DFT results

r2SCAN run on Ca2Sb2O7 (Imma) finished: net magnetic moment = 0.00 μB per formula unit
r2SCAN+rVV10 run on La6Ge2AsTe3 (No. 12) finished: magnetic moment = 0.00 μB/formula unit
r2SCAN run on Y36CrMo5O72 (No. 2) finished: net magnetic moment per formula unit = 0.00 μB
r2SCAN run on BaCdIO6 (P312) finished: net magnetic moment per formula unit = 1.00 μB
r2SCAN run on Li4MnU3Se8 (No. 166) finished: net moment = 3.00 μB per formula unit
PBE run on NaCuAs (No. 129) finished: total magnetic moment per formula unit = 0.00 μB
PBE run on GdYAl2O6 (No. 155) (remark: another spin order may be lower) finished: total magnetic moment per formula unit = 7.0 μB
r2SCAN run on LiNbO3 (No. 140) finished: magnetic moment = 0.00 μB/formula unit
r2SCAN run on TaW4C5 (No. 38) finished: magnetic moment per formula unit = 0.00 μB
r2SCAN+rVV10 run on InAlP2 (No. 33) finished: magnetic moment = 0.00 μB per formula unit
PBE run on WVGe4 (No. 22) (remark: another spin order may be lower) finished: total magnetic moment per formula unit = 0.61 μB
LDA run on AlBiFe2O6 (R3) finished: net magnetic moment = 0.04 μB per formula unit
r2SCAN run on ScNi9Ge2 (P4/mmm) finished: total magnetic moment = 0.95 μB per formula unit
r2SCAN run on V4C3H (No. 166) finished: magnetic moment = 0.00 μB per formula unit
r2SCAN run on MnPd3 (I4/mmm) finished: total magnetic moment per formula unit = 0.00 μB
r2SCAN run on LuFe2Co (No. 166) finished: magnetic moment = 6.0 μB/formula unit
r2SCAN run on Sr8YNi (No. 63) finished: net magnetic moment per formula unit = 0.33 μB
r2SCAN run on AuCu3-type YSn3 (No. 221) finished: net magnetic moment per formula unit = 0.00 μB
PBE run on BaMnCrF7 (No. 74) finished: net magnetic moment = 8.0 μB/formula unit
r2SCAN run on cubic pyrochlore Y2Ge2O7 finished: total spin moment per formula unit = 0.00 μB
PBE run on NiCl (Fm-3m) (remark: another spin order may be lower) finished: total magnetic moment per formula unit = 1.0 μB
r2SCAN+rVV10 run on Zr5CoSb3 (No. 193) finished: net magnetic moment per formula unit = 0.00 μB
r2SCAN run on LaTi2PtAl5 (No. 99) finished: total magnetic moment per formula unit = 0.30 μB
r2SCAN run on CsNb30C15O6 (No. 8) finished: magnetic moment per formula unit = 0.00 μB
r2SCAN run on LiZr2Sb3 (No. 115) finished: net moment per formula unit = 0.00 μB
r2SCAN run on Ra4BaO5 (No. 194) finished: magnetic moment per formula unit = 0.00 μB
LDA run on TiVSe2Te2 (No. 6) (remark: another spin order may be lower) finished: net moment = 0.87 μB/formula unit
r2SCAN run on TiOF2 (No. 123) finished: total magnetic moment = 0.00 μB per formula unit
r2SCAN+rVV10 run on skutterudite Sn3Ir2Te3 finished: total spin moment per formula unit = 0.00 μB
r2SCAN run on TiMo3 (Immm) finished: net moment = 0.00 μB per formula unit
r2SCAN run on TiGe3O8 (C2/m) finished: total spin moment = 0.00 μB/formula unit
r2SCAN+rVV10 run on LiIn3As2Se2 (No. 115) finished: total magnetic moment per formula unit = 0.00 μB